{"formula": "AgLaY", "sg": "Cmcm, no. 63", "case": "on the lattice of MgLaY", "xc": "revTPSS", "mean density of states in a window of roughly ±0.2 eV centred on EF [states/eV per atom]": 1.285}
{"formula": "SiC(110) [F-43m] covered by hexagonal MgTe(11-20)", "xc": "r2SCAN+rVV10", "W_sep [J m⁻²]": 1.02, "shortest interatomic distance across the interface [Å]": 2.17, "interface dipole [eV]": -0.141}
{"formula": "AlPSeS3", "sg": "P1, no. 1", "xc": "r²SCAN", "distance to the convex hull [meV per atom]": 20, "atomisation energy per atom [eV atom⁻¹]": 3.69, "ρ [g cm⁻³]": 2.71}
{"formula": "Zr4NiCuP2", "sg": "Pm, no. 6", "xc": "r²SCAN", "Vzz(Ni) [×10²¹ V/m²]": 1.78, "EFG asymmetry (Ni)": 0.86, "size of the Ni NMR quadrupolar coupling CQ [MHz]": 6.97, "max. NQR freq. (Ni) [MHz]": 3.89, "Vzz(Cu) [×10²¹ V/m²]": 2.84, "EFG asymmetry (Cu)": 0.51}
{"formula": "Sr2CaIrO6", "sg": "P2_1/c, no. 14", "xc": "r²SCAN", "Vzz(Sr) [×10²¹ V/m²]": -4.31, "EFG asymmetry (Sr)": 0.27, "size of the Sr NMR quadrupolar coupling CQ [MHz]": 31.8, "max. NQR freq. (Sr) [MHz]": 5.27, "Vzz(Ca) [×10²¹ V/m²]": 0.39, "EFG asymmetry (Ca)": 0.85}
{"formula": "SrIrO6I", "sg": "P312", "xc": "GGA-PBEsol", "formation energy from the elements [eV atom⁻¹]": -1.2}
{"formula": "RbLi2InCl6", "sg": "R-3, no. 148", "xc": "HSE", "calculated smallest valence-to-conduction band gap at the same k-point [eV]": 5.478}
{"formula": "amorphous Ge45Sb16Te39", "xc": "r2SCAN with HSE06's shift", "remark": "a learned potential made the glass", "n (λ = 1550 nm)": 4.986}
{"formula": "VCr2Mn3", "sg": "P4/mmm, no. 123", "xc": "r²SCAN", "V magnetic moment [Bohr magnetons]": -2.07, "Cr magnetic moment [Bohr magnetons]": -2.93}
{"formula": "Cs2IrCl4Br2", "sg": "I4/mmm, no. 139", "case": "(100)-oriented surface, 11.1 Å film", "xc": "r²SCAN", "vacuum work function [eV]": 6.2}
{"formula": "ScHfPtCu", "sg": "F-43m, no. 216", "xc": "r²SCAN", "ε′(633 nm)": -3.9, "ε2 at 633 nm": 6.8}
{"formula": "MgC2S2O6F6", "sg": "R-3", "xc": "r2SCAN and r2SCAN+rVV10", "maximum polar-mode LO frequency ωLO [cm^-1]": 1330}
{"formula": "ZnMn2MoO6", "sg": "R3, no. 146", "xc": "r2SCAN+U+rVV10", "largest atomic magnetic moment [Bohr magnetons]": 4.12, "magnetization [T]": 0.00, "energy by which FM order is favored over the best competing order [meV per magnetic atom]": -17}
{"formula": "Mg4Nb2O9", "sg": "P-3c1, no. 165", "case": "interstitial silicon atom", "xc": "r2SCAN, against HSE06's band edges", "position of the defect's donor level below E_CBM [eV]": 1.07, "energy separation between the deepest defect level and the nearest band edge [eV]": 1.64}
{"formula": "aluminium nitride", "xc": "r²SCAN", "largest electro-optic tensor element rij [pm/V]": 2.39, "maximum electro-optic figure of merit n³r [pm/V]": 21.6, "max. EO figure of merit n³r/εr (εr parallel to the field) [pm/V]": 2.37}
{"formula": "Y2RhPt", "sg": "Amm2", "xc": "r²SCAN", "Vzz(Rh) [×10²¹ V/m²]": 3.76, "EFG asymmetry (Rh)": 0.42}
{"formula": "iron germanium telluride", "sg": "P6_3/mmc, no. 194", "case": "nanosheet, 2 layers", "xc": "HSE06+D3(BJ)", "remark": "doubtful: the cells may be in different spin or electronic states, so their differences needn't come from the stated change", "mean density of states in a window of roughly ±0.2 eV centred on EF [states/eV per atom]": 0.280, "spin polarisation of the electronic states near the Fermi level [%]": -7.06, "maximum spin magnetic moment on a single atom [Bohr magnetons]": 3.186}
{"formula": "CuNi4O5", "sg": "C2/m, no. 12", "xc": "r2SCAN+U+rVV10", "B0 [GPa]": 213}
{"formula": "InGa2Sb3", "sg": "Cc", "case": "interstitial H, in the growth that favours it most", "xc": "r2SCAN+rVV10 with HSE06 band edges", "formation energy in the +1 charge state with the Fermi level at the valence band maximum [eV]": 1.59, "formation energy in the -1 charge state with the Fermi level at the valence band maximum [eV]": 2.41}
{"formula": "tantalum triselenide", "sg": "P2_1/m, no. 11", "xc": "r2SCAN+rVV10", "ρλ figure of merit along the worst transport axis [×10⁻¹⁶ Ω m²]": 169}
{"formula": "CdSnO3", "sg": "C2/m", "xc": "rVV10", "remark": "doubtful", "reciprocal of the direction-averaged inverse hole effective mass [mₑ]": 2.806}
{"formula": "tetragonal strontium tungsten oxide", "xc": "r²SCAN", "average Bader charge of Sr [e]": 1.70, "average Bader charge of W [e]": 2.98, "average Bader charge of O [e]": -1.17}
{"formula": "Ti6PtSn", "sg": "Pm-3, no. 200", "xc": "r²SCAN", "atomic volume [Å³ per atom]": 17}
{"formula": "Zr2RhPd", "sg": "Pmc2_1, no. 26", "xc": "r²SCAN", "L*": 77, "CIELAB a*": 0.00, "yellowness (b*)": 3, "CIELAB chroma C*": 3}
{"formula": "NbCo2Ti", "sg": "Fm-3m", "xc": "HSE", "lowest optical phonon frequency at Γ (imaginary shown as negative) [cm^-1]": 209.7}
{"formula": "glassy Ge0.16Si0.44Te0.14Se0.26", "xc": "r2SCAN+rVV10", "remark": "a learned potential made the glass; its conductivities tend to be high", "Cahill-Pohl lower limit to the thermal conductivity at 300 K [W/m-K]": 0.48, "Cahill–Pohl κ_min in the high-temperature limit [W/m-K]": 0.49, "longitudinal sound speed cL [km s⁻¹]": 3.69, "shear-wave velocity VS [km s⁻¹]": 2.11}
{"formula": "CoPd2In3", "sg": "P-3m1, no. 164", "case": "double counting: fixed, kelvin: 600", "xc": "PBEsol+DMFT at 600 K with a fixed double counting", "proportion of states on the magnetic ions at the poorer edge of the DMFT band gap, defined as 0 if the gap is absent or set by a broad band [%]": 0.00}
{"formula": "Hf2NiP", "sg": "P2_1/m, no. 11", "xc": "r²SCAN", "reflectivity at 450 nm [%]": 40, "reflectivity at 550 nm [%]": 42, "reflectivity at 633 nm [%]": 46, "reflectivity at 650 nm [%]": 47}
{"formula": "BaPdPtAl", "sg": "R3m", "xc": "r²SCAN", "reflectivity at 450 nm [%]": 43, "reflectivity at 550 nm [%]": 52, "reflectivity at 633 nm [%]": 55, "reflectivity at 650 nm [%]": 57}
{"formula": "Sc4CoPt2Zn", "sg": "R-3m, no. 166", "xc": "r²SCAN", "dNN(Sc–Co) [Å]": 2.76, "dNN(Sc–Pt) [Å]": 2.78, "dNN(Sc–Zn) [Å]": 2.85}
{"formula": "LiSrC3O3N3", "sg": "C2/c, no. 15", "xc": "r²SCAN", "root-mean-square displacement of nitrogen atoms along a at 298 K [Å]": 0.085, "√⟨u_b²⟩ of N at 298 K [Å]": 0.082, "rms thermal displacement of N atoms parallel to c at 298 K [Å]": 0.122}
{"formula": "Sr2Mg4Zn3Ga", "sg": "P-4m2, no. 115", "xc": "r²SCAN", "spectral width of the hyperbolic regime [eV]": 0.00, "mean ε2 over 800–2500 nm (interband only, no Drude term)": 38}